First-principles data

We ran rev-vdW-DF2 on a (10-11)-oriented surface of Pd6AuIn8 (space group R-3) (film thickness 12.5 Å) and found that its density of states within about 0.2 eV of the Fermi level is 0.477 states/eV per atom.

We ran r2SCAN meta-GGA on Y2PbC (space group P6_3/mmc) and found that its density of states within about 0.2 eV of the Fermi level is 0.371 states/eV per atom, its shear modulus (Hill average) is 50.59 GPa, its Young's modulus (Hill average) is 125.3 GPa, its elastic constant C11 is 153.3 GPa, its elastic constant C12 is 47.81 GPa and its elastic constant C13 is 40.91 GPa.

We ran mBEEF on HfPdCuIn (space group F-43m) and found that its density of states within about 0.2 eV of the Fermi level is 0.361 states/eV per atom and its mean Fermi velocity is 5.421 10⁵ m/s.

When V3W5 (space group Im-3m) is calculated with DFT (PBEsol), the density of states within about 0.2 eV of the Fermi level is 0.533 states/eV per atom, the shear modulus (Hill average) is 108.2 GPa, the Young's modulus (Hill average) is 287.7 GPa, the elastic constant C11 is 455.5 GPa, the elastic constant C12 is 193.2 GPa and the elastic constant C44 is 95.19 GPa.

When La2HfRh4Ge3 (space group P-4m2) (+1% (100) biaxial strain) is calculated with DFT (PBEsol), the density of states within about 0.2 eV of the Fermi level is 0.517 states/eV per atom, the energy relative to the unstrained cell is 1.981 meV/atom and the mean in-plane stress, positive in tension is 1.719 GPa.

We ran DFT-LDA on Au3POSe3 (space group Cm) and found that its density of states within about 0.2 eV of the Fermi level is 0.126 states/eV per atom.

We ran HSEsol on Ti4Ir2Si3Ge (space group Amm2) and found that its density of states within about 0.2 eV of the Fermi level is 0.315 states/eV per atom.

We ran rev-vdW-DF2 on WTiS4 (space group P-6m2) and found that its density of states within about 0.2 eV of the Fermi level is 0.286 states/eV per atom, its shear modulus (Hill average) is 30.50 GPa, its Young's modulus (Hill average) is 76.88 GPa, its elastic constant C11 is 191.4 GPa, its elastic constant C12 is 58.67 GPa and its elastic constant C13 is 9.87 GPa.

When Ni2CoIn3 (space group Cmmm) is calculated with DFT (PBEsol), the density of states within about 0.2 eV of the Fermi level is 0.615 states/eV per atom, the shear modulus (Hill average) is 60.13 GPa, the Young's modulus (Hill average) is 155.1 GPa, the Drude plasma energy (mean over directions) is 4.466 eV, the resistivity times mean free path, ρλ (mean over directions) is 12.73 10⁻¹⁶ Ω m² and the Poisson's ratio (Hill average) is 0.290.

When tetrataenite (NiFe) (ε_[100] = +3%, uniaxial) is calculated with TPSS, the density of states within about 0.2 eV of the Fermi level is 0.636 states/eV per atom, the mean Fermi velocity is 4.555 10⁵ m/s, the spin polarisation near the Fermi level is -49.95 %, the largest spin moment on one atom is 2.649 μB and the uniaxial stress, positive in tension is 8.599 GPa. In the lab, unstrained Fe0.5Ni0.5 (alloy, Fm-3m) shows an ordered moment of 2.6 μB (for Fe, neutron diffraction and magnetometry).

We ran HSE06 hybrid DFT on manganese monoboride (space group I4_1/amd) and found that its density of states within about 0.2 eV of the Fermi level is 0.312 states/eV per atom, its spin polarisation near the Fermi level is -1.94 % and its largest spin moment on one atom is 2.997 μB.

When α-tin (space group Fd-3m) (ε_[110] = -1%, uniaxial) is calculated with WC, the density of states within about 0.2 eV of the Fermi level is 0.081 states/eV per atom.

We ran vdW-DF on NbAg (space group P4/nmm) and found that its density of states within about 0.2 eV of the Fermi level is 0.748 states/eV per atom.

When a (010)-oriented surface of MgInBi (space group Pnma) (film thickness 10.0 Å) is calculated with r2SCAN meta-GGA, the density of states within about 0.2 eV of the Fermi level is 0.288 states/eV per atom.

When γ''-NbNi3 (space group I4/mmm) (ε_[001] = -2%, uniaxial) is calculated with mTASK, the density of states within about 0.2 eV of the Fermi level is 0.380 states/eV per atom and the mean Fermi velocity is 4.463 10⁵ m/s.

When SrCuGa (space group P6_3/mmc) is calculated with DFT (PBEsol), the density of states within about 0.2 eV of the Fermi level is 0.785 states/eV per atom, the Drude plasma energy (mean over directions) is 5.575 eV, the Drude plasma energy (in the basal plane) is 5.900 eV, the Drude plasma energy (along c) is 4.862 eV, the resistivity times mean free path, ρλ (mean over directions) is 10.22 10⁻¹⁶ Ω m² and the resistivity times mean free path, ρλ (in the basal plane) is 9.608 10⁻¹⁶ Ω m².

We ran r2SCAN meta-GGA on Ti4TaV3Mn2 (space group Amm2) (ε_[100] = +3%, uniaxial) and found that its density of states within about 0.2 eV of the Fermi level is 1.265 states/eV per atom, its energy relative to the unstrained cell is 6.606 meV/atom and its uniaxial stress, positive in tension is 4.651 GPa.

When In3P2 (space group P-3m1) is calculated with HSE06 hybrid DFT (remark: doubtful), the density of states within about 0.2 eV of the Fermi level is 0.293 states/eV per atom.

When In2Ga2SbN5 (space group R3m) is calculated with DFT (PBEsol), the density of states within about 0.2 eV of the Fermi level is 0.342 states/eV per atom.

When BaGeF (space group R-3m) is calculated with vdW-DF3-opt2, the density of states within about 0.2 eV of the Fermi level is 0.106 states/eV per atom.

We ran r²SCAN-L on HfMoCN (space group P3m1) and found that its density of states within about 0.2 eV of the Fermi level is 0.381 states/eV per atom.

We ran r2SCAN meta-GGA on Hf2ScN (space group P6_3/mmc) (uniaxial [11-20] strain of +2.4%, laterally clamped) and found that its density of states within about 0.2 eV of the Fermi level is 0.811 states/eV per atom, its energy relative to the unstrained cell is 7.888 meV/atom and its uniaxial stress, positive in tension is 5.817 GPa.

When a (100)-oriented surface of Hf2ZrCN2 (space group Immm) (film thickness 9.7 Å) is calculated with HSE06 hybrid DFT, the density of states within about 0.2 eV of the Fermi level is 0.284 states/eV per atom.

We ran DFT-LDA on HfPdCuSi2 (space group I-4m2) and found that its density of states within about 0.2 eV of the Fermi level is 0.269 states/eV per atom.